DFT results

TiV$_2$C$_2$ (titanium vanadium carbide) in Immm, orthorhombic by r2SCAN, quasi-harmonic to first order, at constant pressure, with the electrons' part, if any → r2SCAN isobaric heat capacity at 300 K 89.5 J/(mol K)
Zr3N4 in C2/m by r2SCAN, harmonic → ratio of the frequencies just above and just below the lowest phonon gap in r2SCAN (1 for a gapless spectrum) 1, r2SCAN ZPE 68.9 meV per atom, harmonic vibrational entropy at 298 K from r2SCAN 124.6 J/(mol K)
Cd2Mn3O8 in C2/m by a learned potential, quasi-harmonic to first order, at constant pressure, on a structure that the potential relaxed and DFT didn't → constant-pressure heat capacity at 300 K from a machine-learning potential 242 J/(mol K)
Ca5Mg4Zn in P4/mmm by DFT (r2SCAN) → energy above the ground-state hull 26 meV per atom, cohesive energy (E$_{coh}$) 1.98 eV/atom, electronic DOS g(E$_F$) 0.74 per eV per atom, bare Sommerfeld coefficient 17.5 mJ/(mol K²), calculated density 2.02 g/cm^3
Ir-Ga-Al compound IrGa$_2$Al$_6$ in P$\bar{6}$2m, hexagonal by DFT (r2SCAN) → energy above the ground-state hull 63 meV per atom, cohesive energy (E$_{coh}$) 4.09 eV/atom, electronic DOS g(E$_F$) 0.26 per eV per atom, bare Sommerfeld coefficient 5.40 mJ/(mol K²), calculated density 5.54 g/cm^3, formation energy E$_f$ calculated with spin–orbit coupling (SOC) -0.268 eV/atom
rock-salt hafnium(IV) carbide (HfC) in Fm$\bar{3}$m, cubic by PET-OMAD-S (machine-learned potential) → coefficient of linear expansion at 300 K averaged over the three principal axes 6.648 ×10⁻⁶ K⁻¹, thermodynamic Grüneisen parameter γ$_{th}$ at 300 K 1.744, C$_p$ at 300 K 38.72 J/(mol K), entropy at 298.15 K 41.56 J/(mol K) [measured: linear thermal expansion coefficient 6.3 10⁻⁶/K (ceramic, mean up to the given temperature), heat capacity 34.4 J/(mol K) (298.15 K), standard entropy 39.5 J/(mol K) (cubic, 298 K)]
Co-Ni-Rh compound Co$_2$NiRh$_5$ in I4/mmm, tetragonal by DFT (r2SCAN) → energy above the ground-state hull 41 meV per atom, cohesive energy (E$_{coh}$) 5.14 eV/atom, electronic DOS g(E$_F$) 0.86 per eV per atom, bare Sommerfeld coefficient 16.24 mJ/(mol K²), calculated density 11.07 g/cm^3
Nb-Mo-Fe compound NbMoFe$_4$ in F$\bar{4}$3m, cubic by DFT (r2SCAN) → energy above the ground-state hull 88 meV per atom, cohesive energy (E$_{coh}$) 5.08 eV/atom, electronic DOS g(E$_F$) 0.66 per eV per atom, bare Sommerfeld coefficient 9.36 mJ/(mol K²), calculated density 8.56 g/cm^3
La-Ni-Ru-In compound La$_6$NiRuIn$_2$ in R$\bar{3}$, rhombohedral by DFT (r2SCAN) → energy above the ground-state hull 66 meV per atom, cohesive energy (E$_{coh}$) 4.33 eV/atom, electronic DOS g(E$_F$) 0.83 per eV per atom, bare Sommerfeld coefficient 19.6 mJ/(mol K²), calculated density 6.39 g/cm^3
Hf in P63/mmc by DFT (r2SCAN) → energy above the ground-state hull 65 meV per atom, cohesive energy (E$_{coh}$) 6.30 eV/atom, electronic DOS g(E$_F$) 1.16 per eV per atom, bare Sommerfeld coefficient 2.73 mJ/(mol K²), calculated density 13.17 g/cm^3, formation energy E$_f$ calculated with spin–orbit coupling (SOC) 0.063 eV/atom [measured: Hf (hcp, P63/mmc): Sommerfeld coefficient 2.2 mJ/(mol K²); Hf (hexagonal, P63/mmc): density 13.28 g/cm³ (293 K); Hf (α, A3, P63/mmc): cohesive energy 6.418 eV per atom (heat of sublimation at 298 K)]
WMoVSe$_6$ (tungsten molybdenum vanadium selenide) in Cm, monoclinic, two-dimensional crystal, 1 layer by PBEsol+DMFT → Sommerfeld constant 48.339 mJ/(mol K²)
EuPuF$_6$ (europium plutonium fluoride) in Fm$\bar{3}$m, cubic by DFT (r2SCAN) → energy above the ground-state hull 112 meV per atom, cohesive energy (E$_{coh}$) 5.34 eV/atom, electronic DOS g(E$_F$) 0.75 per eV per atom, bare Sommerfeld coefficient 14.16 mJ/(mol K²), calculated density 4.52 g/cm^3, formation energy E$_f$ calculated with spin–orbit coupling (SOC) -3.985 eV/atom
Ba$_3$Ru$_2$O$_7$ (barium ruthenium oxide) in I4/mmm, tetragonal by DFT (r2SCAN) → energy above the ground-state hull 10 meV per atom, cohesive energy (E$_{coh}$) 5.41 eV/atom, electronic DOS g(E$_F$) 0.17 per eV per atom, bare Sommerfeld coefficient 4.8 mJ/(mol K²), calculated density 6.99 g/cm^3
Y-Rh-In compound Y$_2$RhIn$_8$ in P4/mmm, tetragonal by DFT (r2SCAN) → energy above the ground-state hull 0.0 meV per atom, cohesive energy (E$_{coh}$) 3.53 eV/atom, electronic DOS g(E$_F$) 0.36 per eV per atom, bare Sommerfeld coefficient 9.3 mJ/(mol K²), calculated density 7.73 g/cm^3
CrAg$_3$Se$_4$ (chromium silver selenide) in P$\bar{4}$3m, cubic by PBEsol+DMFT → Sommerfeld constant 56.352 mJ/(mol K²)
LiAmSe$_2$ (lithium americium selenide) in R$\bar{3}$m, rhombohedral by DFT (r2SCAN) → energy above the ground-state hull 14 meV per atom, cohesive energy (E$_{coh}$) 3.91 eV/atom, electronic DOS g(E$_F$) 0.64 per eV per atom, bare Sommerfeld coefficient 6.08 mJ/(mol K²), calculated density 7.00 g/cm^3, formation energy E$_f$ calculated with spin–orbit coupling (SOC) -1.714 eV/atom
La2Ru3Sn5 in Ibam by DFT (r2SCAN) → energy above the ground-state hull 4 meV per atom, cohesive energy (E$_{coh}$) 4.82 eV/atom, electronic DOS g(E$_F$) 0.22 per eV per atom, bare Sommerfeld coefficient 5.1 mJ/(mol K²), calculated density 8.67 g/cm^3, formation energy E$_f$ calculated with spin–orbit coupling (SOC) -0.517 eV/atom
CuAs2O6 in C2/m by DFT (r2SCAN) → S$_{vib}$ at 50 K 6.3 J/(mol K), S$_{vib}$ at 100 K 27.0 J/(mol K), S$_{vib}$ at 200 K 81.9 J/(mol K), S$_{vib}$ at 298 K 135.0 J/(mol K), S$_{vib}$ at 600 K 261.9 J/(mol K), S$_{vib}$ at 1000 K 369.0 J/(mol K)
ThCd2Sn in P4/mmm by DFT (r2SCAN) → energy above the ground-state hull 22 meV per atom, cohesive energy (E$_{coh}$) 3.17 eV/atom, electronic DOS g(E$_F$) 0.51 per eV per atom, bare Sommerfeld coefficient 4.84 mJ/(mol K²), calculated density 9.22 g/cm^3, formation energy E$_f$ calculated with spin–orbit coupling (SOC) -0.331 eV/atom
Nb6Si in C2/m by a learned potential, harmonic, on a structure that the potential relaxed and DFT didn't → ω$_{upper}$/ω$_{lower}$ of the lowest phonon gap (MLIP, 1 if none) 1.45, zero-point energy from a machine-learned potential 36.3 meV per atom, MLIP vibrational entropy S$_{vib}$ at 298 K 210.7 J/(mol K)
La-Pd-Pt compound La$_6$Pd$_5$Pt in Immm, orthorhombic by DFT (r2SCAN) → energy above the ground-state hull 83 meV per atom, cohesive energy (E$_{coh}$) 4.98 eV/atom, electronic DOS g(E$_F$) 0.78 per eV per atom, bare Sommerfeld coefficient 22.0 mJ/(mol K²), calculated density 8.76 g/cm^3, formation energy E$_f$ calculated with spin–orbit coupling (SOC) -0.830 eV/atom
AgV$_2$O$_6$ (silver vanadium oxide) in P$\bar{1}$, triclinic by DFT (r2SCAN) → heat capacity C$_v$ at 50 K 23.4 J/(mol K), heat capacity C$_v$ at 100 K 68.4 J/(mol K), heat capacity C$_v$ at 200 K 132.3 J/(mol K), heat capacity C$_v$ at 298 K 166.5 J/(mol K), heat capacity C$_v$ at 600 K 205.2 J/(mol K), heat capacity C$_v$ at 1000 K 216.9 J/(mol K)
Rb$_2$CaNp$_3$O$_{12}$ (rubidium calcium neptunium oxide) in C2/m, monoclinic by DFT (r2SCAN) → energy above the ground-state hull 73 meV per atom, cohesive energy (E$_{coh}$) 5.59 eV/atom, electronic DOS g(E$_F$) 0.59 per eV per atom, bare Sommerfeld coefficient 25.0 mJ/(mol K²), calculated density 5.52 g/cm^3, formation energy E$_f$ calculated with spin–orbit coupling (SOC) -2.828 eV/atom
La-Y-Pd-Sn compound La$_2$YPd$_4$Sn$_3$ in P$\bar{4}$m2, tetragonal by DFT (r2SCAN) → energy above the ground-state hull 65 meV per atom, cohesive energy (E$_{coh}$) 4.71 eV/atom, electronic DOS g(E$_F$) 0.73 per eV per atom, bare Sommerfeld coefficient 17.3 mJ/(mol K²), calculated density 8.08 g/cm^3, formation energy E$_f$ calculated with spin–orbit coupling (SOC) -0.889 eV/atom
SrAs in P-62m, temperature: 300 by PET-OMAD, anharmonic (SCPH), at 300 K, on a structure that the potential relaxed and DFT didn't → volume at 300 K from SCPH with a machine-learned potential 30.29 A^3/atom, lattice vibrational entropy at T = 300 K (SCPH, ML force field) 80.8 J/(mol K)
Ta-Fe-Ga compound TaFeGa$_5$ in P4/mmm, tetragonal by PBEsol+DMFT → Sommerfeld constant 9.639 mJ/(mol K²)
Sr-Ir-Au compound Sr$_6$IrAu$_3$ in P2$_1$/c, monoclinic by DFT (r2SCAN) → energy above the ground-state hull 68 meV per atom, cohesive energy (E$_{coh}$) 3.34 eV/atom, electronic DOS g(E$_F$) 0.40 per eV per atom, bare Sommerfeld coefficient 9.4 mJ/(mol K²), calculated density 6.31 g/cm^3, formation energy E$_f$ calculated with spin–orbit coupling (SOC) -0.505 eV/atom
Lu2MgS4 in Fd-3m by r2SCAN+rVV10, quasi-harmonic to first order, at constant pressure, with the electrons' part, if any → r2SCAN isobaric heat capacity at 300 K 160.3 J/(mol K)
V-Pd-Cu compound VPd$_6$Cu$_2$ in C2/m, monoclinic by DFT (r2SCAN) → energy above the ground-state hull 30 meV per atom, cohesive energy (E$_{coh}$) 4.28 eV/atom, electronic DOS g(E$_F$) 0.65 per eV per atom, bare Sommerfeld coefficient 13.68 mJ/(mol K²), calculated density 10.71 g/cm^3
V$_4$ZnC$_2$As in P$\bar{6}$m2, hexagonal, -1.5% uniaxial strain along [11-20] by PBEsol+DMFT → Sommerfeld constant 11.760 mJ/(mol K²)
Au-Zn compound Au$_3$Zn$_{13}$ in Amm2, orthorhombic by DFT (r2SCAN) → energy above the ground-state hull 60 meV per atom, cohesive energy (E$_{coh}$) 1.91 eV/atom, electronic DOS g(E$_F$) 0.32 per eV per atom, bare Sommerfeld coefficient 12.2 mJ/(mol K²), calculated density 10.12 g/cm^3, formation energy E$_f$ calculated with spin–orbit coupling (SOC) -0.082 eV/atom
Ba$_2$CrNbO$_6$ (barium chromium niobium oxide) in P6$_3$/mmc, hexagonal by r2SCAN+U → heat capacity C$_v$ at 50 K 35 J/(mol K), heat capacity C$_v$ at 100 K 89 J/(mol K), heat capacity C$_v$ at 200 K 163 J/(mol K), heat capacity C$_v$ at 298 K 199 J/(mol K), heat capacity C$_v$ at 600 K 234 J/(mol K), heat capacity C$_v$ at 1000 K 244 J/(mol K)